{"compound": "In2TeO6", "space_group": "Pnnm", "method": "r²SCAN", "energy above hull [meV/atom]": 40, "cohesive energy [eV/atom]": 4.22, "density [g/cm³]": 6.27, "formation energy with spin-orbit coupling [eV/atom]": -1.531}
{"compound": "GaBa2SbO", "space_group": "P2_1/m", "method": "HSE06", "electronic permittivity": 9.30, "refractive index": 3.05, "birefringence": 0.686, "reflectance below the gap": 0.256, "electronic polarisability [Å³ per formula unit]": 26.2}
{"compound": "RhPtAu2Bi6", "space_group": "P21/c", "method": "r2SCAN+rVV10", "mean Bader charge (Rh) [e]": -0.48, "mean Bader charge (Pt) [e]": -0.85, "mean Bader charge (Au) [e]": -0.59, "mean Bader charge (Bi) [e]": 0.42}
{"compound": "K3GdF6", "space_group": "P21/c", "method": "r²SCAN", "bulk modulus [GPa]": 33}
{"compound": "ordered Sb2Se0.75S2.25", "space_group": "P-1", "system": "N_{Se} defect, Wyckoff position 2i (0.27, 0.3, 0.29), at the chemical potential limit that most favours the defect", "method": "r2SCAN+rVV10 with HSE06 band edges", "remark": "further charges may be stable", "formation energy with Fermi level in mid gap [eV]": 2.23}
{"compound": "BaSr4O5", "space_group": "C2/m", "system": "electrons", "method": "HSE06 with spin–orbit coupling", "highest power factor over relaxation time (300 K) [×10¹⁰ W/(m K² s)]": 10, "highest power factor over relaxation time (600 K) [×10¹⁰ W/(m K² s)]": 30, "highest power factor over relaxation time (900 K) [×10¹⁰ W/(m K² s)]": 52}
{"compound": "InNi2BiO6", "space_group": "R3", "method": "r2SCAN+U and HSE06", "remark": "signs depend on the cell's orientation", "piezoelectric stress coefficient (e11) [C/m²]": -0.14, "piezoelectric stress coefficient (e14) [C/m²]": -0.01, "piezoelectric stress coefficient (e15) [C/m²]": -0.21, "piezoelectric stress coefficient (e22) [C/m²]": -0.19, "piezoelectric stress coefficient (e31) [C/m²]": 0.24, "piezoelectric stress coefficient (e33) [C/m²]": 0.99}
{"compound": "non-crystalline silicon lanthanum phosphorus oxide (Si0.5La0.39P0.11O1.86)", "method": "r2SCAN+rVV10", "remark": "a learned potential made the glass; this method failed its lab check; its conductivities tend to be low", "Allen-Feldman thermal conductivity (100 K) [W/(m K)]": 0.342, "Allen-Feldman thermal conductivity (150 K) [W/(m K)]": 0.438, "Allen-Feldman thermal conductivity (200 K) [W/(m K)]": 0.502, "Allen-Feldman thermal conductivity (250 K) [W/(m K)]": 0.548, "Allen-Feldman thermal conductivity (400 K) [W/(m K)]": 0.630, "Allen-Feldman thermal conductivity (500 K) [W/(m K)]": 0.661}
{"compound": "AlGa2LaS6", "space_group": "C2/c", "method": "r²SCAN", "field gradient Vzz (La) [×10²¹ V/m²]": -15.1, "field gradient's asymmetry (La)": 0.55, "quadrupole coupling size (La) [MHz]": 75.2, "highest NQR line (La) [MHz]": 15.6, "field gradient Vzz (Ga) [×10²¹ V/m²]": -5.03, "field gradient's asymmetry (Ga)": 0.51}
{"compound": "MnB2", "space_group": "Cmmm", "method": "r2SCAN+rVV10", "remark": "not the ground state", "calculated band gap [eV]": 0.00, "experimental value": "MnB2 (P6/mmm): band gap = 0 eV (a metal, no gap)"}
{"compound": "CaO3", "space_group": "Aea2", "method": "r²SCAN", "vibrational free energy (50 K) [meV/atom]": 67, "vibrational free energy (100 K) [meV/atom]": 66, "vibrational free energy (200 K) [meV/atom]": 56, "vibrational free energy (298 K) [meV/atom]": 38, "vibrational free energy (600 K) [meV/atom]": -51, "vibrational free energy (1000 K) [meV/atom]": -225}
{"compound": "In(101) on V-terminated cubic perovskite-type SrVO3(001)", "method": "r2SCAN+rVV10", "work of separation [J/m²]": 0.85, "work of adhesion (at most twice the metal's surface energy) [J/m²]": 0.85, "contact angle [degrees]": 49, "spacing [Å]": 2.49}